Q: What does HSE06 + spin-orbit coupling give for an AlAs/AlAs$_{1-x}$Sb$_{x}$ (x = 0.3125) heterostructure grown on AlAs$_{0.6875}$Sb$_{0.3125}$(001)?
A: The conduction-band edge of the second layer above that of the first layer is 0.192 eV, the valence-band edge of the first layer above that of the second layer is -0.334 eV, the calculated band gap of the first layer is 1.74 eV and the calculated band gap of the second layer is 1.60 eV.

Q: What does DFT-r2SCAN give for CoCrFe$_{4}$ in P4/mmm, No. 123?
A: The total magnetic moment per atom is 1.91 μ_B/atom.

Q: What does DFT-HSE06 give for Cu$_{6}$O$_{8}$Sc in Fm$\bar{3}$m, No. 225?
A: The calculated energy gap for one spin direction is 2.55 eV.

Task: estimate the WC result for AgAlGeSSe$_{3}$ in P1, No. 1.
Answer: calculated bandgap energy 1.38 eV

Q: What does TM give for WO3 in P-421m (-1.5% biaxial strain in the (100) plane) (remark: doubtful: the cells may differ in a second way, such as a distortion that only some of them made, so their differences needn't come from the stated change)?
A: The strain energy is -3.412 meV/atom.

Q: What does DFT-HSE06 give for WOF$_{4}$ (tungsten oxytetrafluoride) in C2/c, No. 15 (remark: doubtful: it includes the strain energy of another functional's geometry)?
A: The ΔH$_{f}$ is -2.60 eV/atom.
Measurements on WOF4 (C2/m) find a formation enthalpy of -1414.5 kJ/mol (298 K).

Q: What does DFT-r2SCAN give for Co$_{4}$Rh in I4/m, No. 87?
A: The calculated bandgap energy is 0.00 eV.

Q: What does DFT-r2SCAN give for O$_{7}$Pt$_{2}$Sc$_{2}$ in Fd$\bar{3}$m, No. 227?
A: The distance to the convex hull is 0.0 meV/atom, the atomization energy per atom is 5.72 eV/atom, the density is 8.20 g/cm³ and the formation energy with SOC is -2.164 eV/atom.

Q: What does r²SCAN+rVV10 give for Al$_{2}$As$_{3}$In in Cc, No. 9?
A: The total magnetic moment per atom is 0.00 μ_B/atom.

Q: What does r²SCAN+U give for NiNb2O6 in P42/mnm?
A: The total magnetic moment per atom is 0.00 μ_B/atom.

Q: What does rSCAN give for ReSTe in F$\bar{4}$3m, No. 216 (remark: doubtful: it includes the strain energy of another functional's geometry)?
A: The ΔH$_{f}$ is -0.45 eV/atom.

Task: estimate the r²SCAN + spin-orbit coupling result for holes in Hg2CdS3 in Cc (remark: The undoped crystal's own electrons and holes change the coefficient by 10 μV/K or more up to 10¹⁹ per cm³ at 600 K and up to 10¹⁹ at 900 K, and the second set's often at heavier doping and lower temperature too. Those values, of which some even have their sign reversed, hang on the gap, and on giving electrons and holes the same relaxation time. r2SCAN usually makes a gap too narrow. HSE06 gives these bands a gap of 0.94 eV).
Answer: peak relaxation-time-normalized power factor at 300 K 14 ×10¹⁰ W/(m K² s), peak relaxation-time-normalized power factor at 600 K 38 ×10¹⁰ W/(m K² s) and peak relaxation-time-normalized power factor at 900 K 61 ×10¹⁰ W/(m K² s)

Q: What does DFT-r2SCAN give for Sc3TiCu4 in P4/mmm?
A: The intraband plasma frequency is 3.99 eV, the v$_{F}$,rms is 4.11 ×10⁵ m/s, the electrical resistivity times electron MFP is 13.6 ×10⁻¹⁶ Ω m², the minimum plasma frequency is 2.17 eV, the Drude plasma energy (maximum over directions) is 4.64 eV and the electrical resistivity times electron mean free path (ρ·λ) for transport along the best axis is 10.3 ×10⁻¹⁶ Ω m².

Task: estimate the DFT-r2SCAN result for Au$_{4}$Ga$_{3}$GeSr$_{2}$ in P$\bar{4}$m2, No. 115.
Answer: principal EFG component V$_{zz}$ at the Sr site 1.40 ×10²¹ V/m², EFG asymmetry parameter η at the Sr site 0.69, unsigned quadrupole coupling constant (QCC) of Sr 10.3 MHz, max. NQR freq. (Sr) 1.65 MHz, principal EFG component V$_{zz}$ at the Ge site -6.61 ×10²¹ V/m² and EFG asymmetry parameter η at the Ge site 0.00

Q: What does DFT-r2SCAN give for CaFe$_{2}$LaO$_{6}$ in Pmn2$_{1}$, No. 31?
A: The shortest Fe–O distance is 1.90 Å, the shortest Ca–O distance is 2.36 Å and the shortest La–O distance is 2.44 Å.

Task: estimate the r²SCAN with HSE06 band edges result for N$_{\mathrm{O}}$ in O$_{6}$Sb$_{2}$W in P$\bar{1}$, No. 2 (Wyckoff position 2i (0.02, 0.74, 0.94)).
Answer: E$_{c}$ − ε(3+/2+) 2.08 eV

Task: estimate the RPA@r²SCAN result for hexagonal C40 titanium disilicide.
Answer: ΔH$_{f}$ -0.45 eV/atom
Experiment gives TiSi2 (Fddd) a formation enthalpy of -42.9 kcal/mol (298 K).

Q: What does DFT-r2SCAN give for Cu$_{3}$Ni in Pm$\bar{3}$m, No. 221 (remark: metallic, and in good metals electrons carry most of the heat)?
A: The electronic thermal conductivity from the Wiedemann–Franz law at 300 K is 240 W/(m K), the bulk-to-shear modulus ratio is 3.07, the longitudinal acoustic velocity is 5.26 km s⁻¹, the S-wave velocity V$_{S}$ is 2.51 km s⁻¹, the Debye sound velocity v$_{D}$ is 2.82 km s⁻¹, the θ$_{Debye}$ is 376 K and the minimum lattice thermal conductivity is 1.1 W/(m K).

Task: estimate the r²SCAN+rVV10 result for B$_{3}$Cd$_{2}$Ti$_{2}$ in P$\bar{3}$m1, No. 164.
Answer: calculated bandgap energy 0.00 eV

Q: What does DFT-r2SCAN give for Cu6SnSi in Pmm2?
A: The 3p-projected electron count per Si site in the occupied bands is 3.5 and the E$_{F}$-referenced center of mass of the occupied Si 3p partial DOS is -4.32 eV.

Q: What does r²SCAN+U give for AuCrF$_{6}$ in R$\bar{3}$, No. 148?
A: The electron mass m* in the basal (ab) plane is 17 m₀ and the effective mass of electrons along the crystallographic c axis is 10 m₀.

Q: What does DFT-r2SCAN give for Ag$_{8}$Ba$_{3}$In$_{3}$ in C2/m, No. 12?
A: The volume is 25.9 Å^3/atom.

Task: estimate the r²SCAN+rVV10 with HSE06 band edges result for Ba$_{4}$Ta$_{2}$O$_{9}$ (10$\bar{1}$0) on a monoclinic Al$_{2}$O$_{3}$ (100) substrate.
Answer: valence-band edge of the film above that of the substrate 1.10 eV and conduction-band edge of the film above that of the substrate 0.06 eV

Task: estimate the at 0 K, r²SCAN+rVV10 result for AgAsS$_{2}$ in Cc, No. 9.
Answer: largest component of the clamped Pockels tensor 46.33 pm/V, largest n³r at constant strain 1989.5 pm/V and maximum clamped electro-optic figure of merit n³r/ε (ε along the field) 85.68 pm/V

Q: What does DFT-r2SCAN give for ZnS (zinc sulfide) in P3m1, No. 156?
A: The elastic constant C$_{11}$ is 129 GPa, the elastic constant C$_{12}$ is 59.7 GPa, the elastic constant C$_{13}$ is 45.1 GPa, the elastic constant C$_{33}$ is 148 GPa, the elastic constant C$_{44}$ is 30.5 GPa and the elastic constant C$_{14}$ is 0.0 GPa.

Task: estimate the DD-RSH-CAM result for Li$_{\mathrm{Mg}}$ in MgO$_{10}$P$_{2}$Ti$_{2}$ in P2$_{1}$/c, No. 14 (remark: further charges may be stable).
Answer: ε(0/−) − E$_{v}$ 2.60 eV and E$_{c}$ − ε(0/−) 4.55 eV

Task: estimate the DFT-r2SCAN result for La$_{5}$Pt$_{4}$Sc$_{4}$ in I4/m, No. 87.
Answer: N(E$_{F}$) with SOC 0.98 per eV per atom and cohesive energy including spin-orbit coupling 5.10 eV/atom

Q: What does HSE06+D3 give for MgBr$_{2}$ (magnesium bromide) in P$\bar{3}$m1, No. 164?
A: The calculated minimum direct band gap is 5.63 eV.
In the lab, it shows a band gap of 8.2 eV.

Q: What does r²SCAN+rVV10 give for C$_{12}$H$_{7}$BrN$_{2}$O$_{2}$S in P$\bar{1}$, No. 2?
A: The principal EFG component V$_{zz}$ at the S site is 16.1 ×10²¹ V/m², the EFG asymmetry parameter η at the S site is 0.49, the unsigned quadrupole coupling constant (QCC) of S is 27.0 MHz, the max. NQR freq. (S) is 14.1 MHz, the principal EFG component V$_{zz}$ at the Br site is 80.3 ×10²¹ V/m² and the EFG asymmetry parameter η at the Br site is 0.12.

Task: estimate the r²SCAN with HSE06 band edges result for C$_{\mathrm{O}}$ in BaSi$_{2}$O$_{5}$ (barium disilicate) in C2/c, No. 15 (8f lattice site located at 0.24, 0.44, 0.78).
Answer: zero-phonon energy for electron capture at a centre of charge +1 3.31 eV and classical barrier for nonradiative electron capture in the +1 charge state 0.00 eV

Q: What does DFT-r2SCAN give for PrSn$_{2}$ in Cmmm, No. 65?
A: The elastic shear modulus is 30.5 GPa, the Young's modulus (Y) is 77.4 GPa, the Poisson's ratio σ is 0.27, the density is 7.31 g/cm³, the bulk modulus under hydrostatic loading is 52.5 GPa and the A$_{U}$ is 0.91.

Q: What does r²SCAN + spin-orbit coupling give for Ag$_{2}$MgSe$_{4}$Ti in I$\bar{4}$, No. 82 (remark: The undoped crystal's own electrons and holes change the coefficient by 10 μV/K or more up to 10¹⁸ per cm³ at 900 K, and the second set's often at heavier doping and lower temperature too. Those values hang on the gap, and on giving electrons and holes the same relaxation time. r2SCAN usually makes a gap too narrow. HSE06 gives these bands a gap of 2.02 eV)?
A: The undoped conductivity σ divided by scattering time τ at 600 K is 2.7e-05 ×10¹⁸ per Ω m s and the undoped conductivity σ divided by scattering time τ at 900 K is 0.0035 ×10¹⁸ per Ω m s.